Calculated properties

trigonal NaLiZnS2 (space group P3m1, no. 156), cell parameters taken from NaLiZnSe2 by TASK (remark: doubtful) -> hole eff. mass (directional harmonic avg.) 1.033 m₀
monoclinic YSc2ZrN4 (space group P2/m, no. 10) by r²SCAN -> n(N 2p) per atom summed over filled states 4.2, occupied N 2p band center relative to the Fermi level -4.03 eV
orthorhombic Y6Rh2Ge (space group Immm, no. 71) by r²SCAN -> interband part of Im ε(ω) at a photon energy of 3 eV 13, interband part of Im ε(ω) at a photon energy of 5 eV 6.4
tetragonal MoRh4 (space group I4/m, no. 87) by r²SCAN -> volume per atom 14.0 A^3/atom